[DFT (r2SCAN)] β-Ti3Au (space group Pm-3n): shear modulus G = 77 GPa, elastic modulus (E) = 196 GPa
[r2SCAN+rVV10] Be2HgCs2I6 (space group P-1): mean net atomic charge of Cs from Bader analysis = 0.83 e, mean net atomic charge of Hg from Bader analysis = -0.04 e, mean net atomic charge of Be from Bader analysis = 1.62 e, mean net atomic charge of I from Bader analysis = -0.81 e
[DFT (r2SCAN)] stannite copper cobalt tin selenide, T/K = 300: lattice thermal conductivity κL of an individual 100 nm crystallite along the a axis = 3.6 W m-1 K-1, κL along b in a single 100 nm grain = 3.6 W m-1 K-1, grain-interior phonon thermal conductivity parallel to c at 100 nm grain size = 2.7 W m-1 K-1
[DFT (r2SCAN)] indium sesquioxide (space group Pbca): energy separation between the two highest valence bands = 0.00 eV
[RPBE] Ti2HfScN4(01-18) surface (space group R-3m), slab: large: energy of hydrogen adsorption with the revised Perdew–Burke–Ernzerhof (RPBE) functional = -0.26 eV
[DFT (r2SCAN)] Pd2Ta5 (space group I4/mmm), (001) in-plane biaxial strain of +0.8%: lowest optical-branch frequency at the BZ center (negative for an imaginary mode) = 66.67 1/cm
[r2SCAN with spin–orbit coupling] In3(BF4)F2 (space group Cmcm), holes: maximum PF/τ at 300 K = 9.1 ×10¹⁰ W/(m K² s), maximum PF/τ at 600 K = 18 ×10¹⁰ W/(m K² s), maximum PF/τ at 900 K = 26 ×10¹⁰ W/(m K² s)
[PET-OMat-S (machine-learned potential)] Pt2RhRuFe2 (space group P4mm), superlattice with a 1 + 1 repeat (remark: not the ground state): V/N = 13.3 Å³/atom
[DFT (r2SCAN)] Sc4SeS5 (space group C2/m): ν of the strongest IR band = 291 1/cm, band strength A of the most intense IR absorption = 2115 km/mol, combined IR intensity of all vibrational modes = 8306 km/mol, wavenumber of the highest-lying longitudinal polar phonon = 426 1/cm
[DFT (r2SCAN)] Mg6PtGa2 (space group P-62m): Ga-site Vzz = 8.19 ×10²¹ V/m², asymmetry parameter of the electric field gradient at Ga = 0.00, unsigned quadrupole coupling constant (QCC) of Ga = 33.9 MHz, highest NQR transition frequency for Ga = 16.9 MHz
[DFT (r2SCAN)] GaZnSm (space group P6_3/mmc): electronic DOS at the Fermi energy = 0.39 per eV per atom
[DFT (r2SCAN)] In2Cd2PdNiLi2 (space group P-4m2): Cd-site Vzz = -0.82 ×10²¹ V/m², asymmetry parameter of the electric field gradient at Cd = 0.64, In-site Vzz = -1.37 ×10²¹ V/m², asymmetry parameter of the electric field gradient at In = 0.83, unsigned quadrupole coupling constant (QCC) of In = 25.6 MHz, highest NQR transition frequency for In = 4.02 MHz
[DFT (r2SCAN)] MnCaSiS4 (space group Ama2): shear modulus G = 23 GPa, elastic modulus (E) = 59 GPa
[DFT (r2SCAN)] CeNF (space group P4/nmm), T/K = 300: median MFP of heat-carrying phonons = 7.1 nm, v_median of heat-carrying phonons = 3.1 km s⁻¹, median τph (heat carriers) = 3.3 ps
[DFT (r2SCAN)] Pb3Pt2RhLaCa2 (space group Amm2): N(EF) including spin-orbit coupling = 0.57 per eV per atom
[hybrid DFT (HSE06)] Bi3LuO6 (space group Ia-3): computed Eg (direct) = 3.58 eV, computed Eg (with SOC) = 3.15 eV